Simulation summary

## Pb4ZrTi3O12 in I4mm
GW (G₀W₀@r2SCAN) results
spectral weight of the quasiparticle peak at the VBM: 0.77
theoretical E_g (with SOC): 3.43 eV

## Cu2GaAlSe4 in I-42m
GW (G₀W₀@r2SCAN) results
spectral weight of the quasiparticle peak at the VBM: 0.72
quasiparticle residue at the bottom of the conduction band: 0.79

## LaAuS2 in Pnnm
GW (G₀W₀@r2SCAN) results
spectral weight of the quasiparticle peak at the VBM: 0.76
quasiparticle residue at the bottom of the conduction band: 0.80

## Ag2ZnSnTeS3 in Cm
GW (G₀W₀@r2SCAN) results
spectral weight of the quasiparticle peak at the VBM: 0.73
quasiparticle residue at the bottom of the conduction band: 0.76